Simulation summary

a learned potential, harmonic, on a structure that the potential relaxed and DFT didn't gives Sr(SH)I [#62] a ratio of the lowest phonon gap's upper edge to its lower (1 if there is no gap) by a learned potential of 1.42, a zero-point energy by a learned potential of 68.4 meV per atom and a vibrational entropy at 298 K by a learned potential of 150.0 J/(mol K).

PET-OMat, harmonic, on a structure that the potential relaxed and DFT didn't gives ZnRh2O5 [#31] a ratio of the lowest phonon gap's upper edge to its lower (1 if there is no gap) by a learned potential of 1.03, a zero-point energy by a learned potential of 70.1 meV per atom and a vibrational entropy at 298 K by a learned potential of 141.6 J/(mol K).